DFT results

Calculations on As1 Cu1 Ga2 S2 in I-4m2, no. 119 with r2SCAN (remark: signs depend on the cell's orientation) yield a piezoelectric coefficient d15 of 0.1 pC/N and a piezoelectric coefficient d31 of -0.7 pC/N.
Calculations on Ag1 Al1 Se1 Te1 in I212121, no. 24 with r²SCAN+rVV10 and r²SCAN (remark: signs depend on the cell's orientation) yield a piezoelectric coefficient d14 of 12.7 pC/N, a piezoelectric coefficient d25 of 12.3 pC/N and a piezoelectric coefficient d36 of 2.3 pC/N.
With r²SCAN+rVV10 and r²SCAN, we obtain for In1 S1 Sb1 in Cm, no. 8 (remark: signs depend on the cell's orientation) a piezoelectric coefficient d11 of -2.6 pC/N, a piezoelectric coefficient d12 of 1.8 pC/N, a piezoelectric coefficient d13 of 1.3 pC/N, a piezoelectric coefficient d15 of -9.1 pC/N, a piezoelectric coefficient d24 of -24.8 pC/N and a piezoelectric coefficient d26 of 1.6 pC/N.
With r²SCAN+U and HSE06, we obtain for Nb1 O6 Ta1 V2 in R3, no. 146 (remark: signs depend on the cell's orientation) a piezoelectric coefficient d11 of 1.2 pC/N, a piezoelectric coefficient d14 of 2.6 pC/N, a piezoelectric coefficient d15 of 5.5 pC/N, a piezoelectric coefficient d22 of 0.0 pC/N, a piezoelectric coefficient d31 of 0.5 pC/N and a piezoelectric coefficient d33 of 0.3 pC/N.
Calculations on N2 O1 Zr2 in P1, no. 1 with r2SCAN (remark: signs depend on the cell's orientation) yield a piezoelectric coefficient d31 of -0.4 pC/N, a piezoelectric coefficient d32 of 0.4 pC/N, a piezoelectric coefficient d33 of -0.1 pC/N, a piezoelectric coefficient d34 of 0.8 pC/N, a piezoelectric coefficient d35 of 0.7 pC/N and a piezoelectric coefficient d36 of 0.3 pC/N.
Calculations on mozartite CaMnSiO4(OH) with r²SCAN+U and HSE06 (remark: signs depend on the cell's orientation) yield a piezoelectric coefficient d14 of 1.0 pC/N, a piezoelectric coefficient d25 of -0.2 pC/N and a piezoelectric coefficient d36 of 1.8 pC/N.
With r2SCAN, we obtain for Ag3VS4 in Pmn21 (remark: signs depend on the cell's orientation) a piezoelectric coefficient d15 of 13.6 pC/N, a piezoelectric coefficient d24 of 22.2 pC/N, a piezoelectric coefficient d31 of 10.1 pC/N, a piezoelectric coefficient d32 of 8.3 pC/N and a piezoelectric coefficient d33 of -13.7 pC/N.
Calculations on Co1 Gd1 Na1 O6 W1 in P21, no. 4 with r²SCAN+U and HSE06 (remark: signs depend on the cell's orientation) yield a piezoelectric coefficient d34 of 7.0 pC/N and a piezoelectric coefficient d36 of 0.6 pC/N.
Calculations on Fe2 S3 Se1 in Pm, no. 6 with r2SCAN (remark: signs depend on the cell's orientation) yield a piezoelectric coefficient d11 of -0.1 pC/N, a piezoelectric coefficient d12 of -0.5 pC/N, a piezoelectric coefficient d13 of -0.1 pC/N, a piezoelectric coefficient d15 of 0.3 pC/N, a piezoelectric coefficient d24 of 0.5 pC/N and a piezoelectric coefficient d26 of -0.4 pC/N.
With r2SCAN, we obtain for Cd1 O4 Se1 in Pmn21, no. 31 (remark: signs depend on the cell's orientation) a piezoelectric coefficient d15 of -17.5 pC/N, a piezoelectric coefficient d24 of -2.5 pC/N, a piezoelectric coefficient d31 of -19.8 pC/N, a piezoelectric coefficient d32 of 15.0 pC/N and a piezoelectric coefficient d33 of 18.0 pC/N.
Calculations on Ag2 O3 in Fdd2, no. 43 with r2SCAN (remark: signs depend on the cell's orientation) yield a piezoelectric coefficient d15 of 8.6 pC/N, a piezoelectric coefficient d24 of -0.6 pC/N, a piezoelectric coefficient d31 of 2.2 pC/N, a piezoelectric coefficient d32 of 1.2 pC/N and a piezoelectric coefficient d33 of -2.2 pC/N.
With r2SCAN, we obtain for half-Heusler ThPtSn (remark: signs depend on the cell's orientation) a piezoelectric coefficient d14 of 13.3 pC/N.